DFT results

DFT (PBE) predicts that Ge7Si in P3m1 has a unit cell volume (8 atoms) of 187.4 Å³.
r2SCAN+rVV10 predicts that ZnGa2GeAs4 in P-42c has a unit cell volume of 358.1 Å³ and a number of formula units Z of 2.
r2SCAN meta-GGA gives olivine-type CaMgGeO$_4$ a unit cell volume of 357.8 Å³ and a number of atoms in the cell of 28.
r2SCANh predicts that Ga$_{16}$Ge$_7$CS$_8$ in I$\bar{4}$, No. 82 has a unit cell volume of 1351 Å³, a number of atoms in the cell of 64 and a volume per atom of 21.11 Å³.